First-principles data

* Ca-Mg compound CaMg7 (P-6m2, no. 187): PET-OMAD-S (machine-learned potential) mean linear thermal expansion coefficient at 300 K 24.87 10⁻⁶/K, mean Grüneisen parameter at 300 K 1.450, heat capacity at constant pressure at 300 K 195.76 J/(mol K), entropy at 298.15 K 271.60 J/(mol K)
* Ta5VC6 (P-3m1): PBEsol+DMFT electronic heat capacity coefficient γ 9.22 mJ/(mol K²)
* YCoRuGe2 (yttrium cobalt ruthenium germanide) (I-4m2, no. 119), (100) surface plane, t_film = 8.1 Å: PBEsol+DMFT electronic heat capacity coefficient γ 11.205 mJ/(mol K²)
* ZrRhGe2 (zirconium rhodium germanide) (Pbam, no. 55): r2SCAN energy above hull 8 meV/atom, cohesive energy 5.47 eV/atom, states at Fermi level 0.59 per eV per atom, unenhanced Sommerfeld coefficient 5.60 mJ/(mol K²), density 8.56 g/cm³
* ScInTe3 (scandium indium telluride) (R3m, no. 160): a learned potential, harmonic, at constant volume, on a structure that the potential relaxed and DFT didn't harmonic heat capacity at 298 K by a learned potential 120.0 J/(mol K)
* Ba-Sr-Mg compound Ba4SrMg (P4/mmm, no. 123): r2SCAN energy above hull 26 meV/atom, cohesive energy 1.96 eV/atom, states at Fermi level 0.97 per eV per atom, unenhanced Sommerfeld coefficient 13.74 mJ/(mol K²), density 3.17 g/cm³
* Ni12ZnSi3 (nickel zinc silicide) (P4/mmm, no. 123): r2SCAN energy above hull 7 meV/atom, cohesive energy 4.81 eV/atom, states at Fermi level 0.57 per eV per atom, unenhanced Sommerfeld coefficient 21.4 mJ/(mol K²), density 8.39 g/cm³
* Ti-V-Ru compound Ti3VRu4 (Im-3m, no. 229): r2SCAN mean linear thermal expansion coefficient at 300 K 6.642 10⁻⁶/K, mean Grüneisen parameter at 300 K 1.763, heat capacity at constant pressure at 300 K 187.36 J/(mol K), entropy at 298.15 K 216.24 J/(mol K)
* Fe-Co compound Fe9Co7 (Pm-3m, no. 221): r2SCAN isochoric heat capacity (50 K) 35 J/(mol K), isochoric heat capacity (100 K) 171 J/(mol K), isochoric heat capacity (200 K) 314 J/(mol K), isochoric heat capacity (298 K) 357 J/(mol K), isochoric heat capacity (600 K) 389 J/(mol K), isochoric heat capacity (1000 K) 395 J/(mol K)
* BaRh2GaP (barium rhodium gallium phosphide) (Fmm2, no. 42): PBEsol+DMFT electronic heat capacity coefficient γ 2.955 mJ/(mol K²)
* Mg-Pd-Sn compound Mg2PdSn2 (I41/amd, no. 141): r2SCAN energy above hull 19 meV/atom, cohesive energy 3.20 eV/atom, states at Fermi level 0.20 per eV per atom, unenhanced Sommerfeld coefficient 2.30 mJ/(mol K²), density 6.08 g/cm³, formation energy with spin-orbit coupling -0.387 eV/atom
* Ti-Ta-Pt-Al compound TiTaPt2Al4 (Pmm2, no. 25): PBEsol+DMFT electronic heat capacity coefficient γ 15.320 mJ/(mol K²)